Simulation summary

When PdCa₃N (space group Pmma, #51) is calculated with DFT (r2SCAN), the minimum Ca–N interatomic distance is 2.31 Å and the shortest Pd–Pd distance is 2.88 Å.

We ran DFT (r2SCAN) on V₁₅NbTi₈O₅₆ (space group R3, #146) and found that its heat of formation is -2.76 eV per atom.

When CuPd2O5 (space group C2/c) is calculated with r2SCAN+U, the mean local plus induced spin moment per Cu atom is 1 μB.

We ran DFT (r2SCAN) on Sr3Au3Sn2 (space group Cmcm) and found that its minimum Au–Sn interatomic distance is 2.76 Å and its minimum Sr–Au interatomic distance is 3.33 Å.

When IrAsP (space group P2₁/c, #14) is calculated with DFT (r2SCAN), the maximum polar LO phonon wavenumber is 462 cm⁻¹.

We ran r2SCAN+rVV10 on La₃SiTe₂ (space group Immm, #71) and found that its cell volume per atom is 32.8 A^3/atom.

When Zr4Ni2In5 (space group P2/m) is calculated with DFT (r2SCAN), the absorption cross section per unit volume of a small sphere in water from 400 to 700 nm is 13 μm²/μm³ and the absorption cross section per unit volume of a small sphere in water from 700 to 1350 nm is 4.4 μm²/μm³.

When a (101)-oriented surface of BiLa₂N (space group P4/nmm, #129) (outermost layer Bi, subsurface La) is calculated with r2SCAN+rVV10, the half the trace of the surface stress tensor (tensile positive) is 0.9 N/m.

We ran r2SCAN+rVV10 on TiBiSe₂ (space group R3̄m, #166) and found that its crystallographic density D_x is 7.10 g/cm3, its energy above the convex hull of competing phases is 66 meV/atom, its cohesion energy is 4.13 eV per atom and its N(E_F) is 0.53 per eV per atom.

We ran DFT (r2SCAN) on PtSrF (space group R3̄m, #166) and found that its cell volume per atom is 20.7 A^3/atom.

We ran DFT (r2SCAN) on CuNi₈Y₃ (space group R3m, #160) and found that its D(E_F) is 0.67 per eV per atom.

We ran DFT (r2SCAN) on Al₄IrRh₂La (space group R3̄m, #166) and found that its reflectance (λ = 450 nm) is 48 %, its reflectance (λ = 550 nm) is 48 %, its reflectance (λ = 633 nm) is 44 % and its reflectance (λ = 650 nm) is 44 %.

We ran DFT (r2SCAN) on a (001)-oriented surface of Zn₃Ca₂Si (space group Fmmm, #69) (outermost layer half a layer of Ca, subsurface ZnSi) and found that its surface energy γ is 1.25 J/m².

We ran PBEsol+U on Ti₂CaO₄ (space group Cmcm, #63) and found that its strongest IR peak position is 378 cm⁻¹, its integrated intensity of the strongest infrared absorption band is 1749 km/mol, its total infrared intensity is 6706 km/mol and its maximum polar LO phonon wavenumber is 745 cm⁻¹.

We ran r2SCAN+U+rVV10 shifted to the HSE06 gap on FeOBr (space group Pmmn, #59) and found that its index of refraction for a-polarized light (589 nm) is 2.60, its refractive index n along [010] at λ = 589 nm is 2.31 and its refractive index n in the crystallographic c direction at λ = 589 nm is 2.40.

When neutral antisite Sn on the Si sublattice (Sn_Si) in SnGeSi₂O₈ (space group P4̄, #81) (vs. pure elements, 24 atoms/cell) is calculated with DFT-PBEsol, the defect formation enthalpy ΔH_f is 4.76 eV.

We ran TPSS on PdMn₅ (space group P6̄2m, #189) (remark: doubtful: it includes the strain energy of another functional's geometry) and found that its heat of formation is 0.12 eV per atom.

When K2SO3 (space group P-3m1) is calculated with G0W0+BSE, the binding energy of the lowest zero-momentum exciton is 2.154 eV, the lowest dipole-allowed exciton energy is 6.330 eV and the refractive index at 589 nm including excitonic effects is 1.606.

When BiNdBa₂O₆ (space group P2₁/c, #14) is calculated with DFT (r2SCAN), the compression modulus is 120 GPa.

We ran r2SCAN+rVV10 on C₂H₈B₂F₆LiNO (space group Cmcm, #63) and found that its electron effective mass along [100] is 0.84 mₑ, its electron effective mass along c is 1.1 mₑ and its m_e*[010] is 1.6 mₑ.

We ran DFT (r2SCAN) on AlZnNi₂ (space group Fm3̄m, #225) and found that its minimum Ni–Al interatomic distance is 2.47 Å and its minimum Ni–Zn interatomic distance is 2.47 Å.

We ran r2SCAN+rVV10 on Cs2PbNpS4 (space group P2/m) and found that its cell volume per atom is 30.6 A^3/atom.

We ran r2SCAN+rVV10 on C₁₂H₉CdN₃O₄ (space group P1̄, #2) and found that its hole effective mass m_h* at 12° from [010] is 14 mₑ, its effective mass of holes in a direction inclined at 17° to [101̄] is 15 mₑ and its effective mass of holes in a direction inclined at 4° to [101] is 42 mₑ.

We ran DFT (LDA) on GaAl2As2Sb (space group I-4m2) (at 6 GPa) and found that its computed lowest direct bandgap is 1.128 eV.

We ran DFT (r2SCAN) on a (0001)-oriented surface of AgCaI₃ (space group R3̄, #148) and found that its surface energy γ is 0.03 J/m².

When Ca2CuAu (space group P21/m) is calculated with DFT (r2SCAN), the imaginary part of the interband dielectric function at 0.5 eV is 40, the imaginary part of the interband dielectric function at 0.75 eV is 36, the imaginary part of the interband dielectric function at 1 eV is 27, the imaginary part of the interband dielectric function at 1.25 eV is 16, the imaginary part of the interband dielectric function at 1.5 eV is 13 and the imaginary part of the interband dielectric function at 2 eV is 11.

We ran DFT (r2SCAN) on OsPb₂NaO₆ (space group P2₁/c, #14) and found that its ρλ along the worst axis is 57.5 ×10⁻¹⁶ Ω m² and its current spin polarization is 99 %.

We ran r2SCAN+rVV10 with HSE06 band edges on the β-Ba₂TiO₄(001)/trigonal samarium oxysulfide (011̄1) heterointerface (remark: 4f levels left out) and found that its valence band lineup (Ba₂TiO₄ measured from Sm₂O₂S) is -1.03 eV and its conduction band lineup (Ba₂TiO₄ measured from Sm₂O₂S) is 0.801 eV.

We ran DFT (r2SCAN) on Cs4CdGa12Bi6P4 (space group I-43m) and found that its net magnetic moment μ is 0.00 μB per atom.

When RuNiSrP₂ (space group I4̄m2, #119) is calculated with DFT (r2SCAN), the absorption cross section per unit volume of a small sphere in water from 400 to 700 nm is 21 μm²/μm³ and the absorption cross section per unit volume of a small sphere in water from 700 to 1350 nm is 9.0 μm²/μm³.

We ran DFT (r2SCAN) on Zr3O3N2 (space group Cmc21) and found that its strongest IR peak position is 442 cm⁻¹, its integrated intensity of the strongest infrared absorption band is 3762 km/mol, its total infrared intensity is 13573 km/mol and its maximum polar LO phonon wavenumber is 863 cm⁻¹.

When CsZr2(AsO4)3 (space group R-3c) is calculated with DFT (r2SCAN), the shear modulus is 41.0 GPa, the Young's modulus E is 107 GPa, the Poisson's ratio (μ) is 0.30, the crystallographic density D_x is 4.09 g/cm3, the hydrostatic bulk modulus is 84.1 GPa and the universal anisotropy is 1.4.